Computed values

* Sr$_2$Cu$_3$AgSn$_4$ in P$\bar{4}$m2, No. 115: DFT (r2SCAN) Young's modulus E 63.5 GPa, Poisson's ratio (μ) 0.34, calculated density 6.89 g cm⁻³, inverse volume compressibility 64.7 GPa, Pugh's ratio B/G 2.73, longitudinal sound velocity 3.74 km/s
* Cu$_5$ZnP in P4/mmm, No. 123: DFT (r2SCAN) modulus of elasticity in shear 48.3 GPa, Young's modulus E 130 GPa, Poisson's ratio (μ) 0.34, calculated density 7.81 g cm⁻³, inverse volume compressibility 138 GPa, elastic anisotropy (universal index) 0.85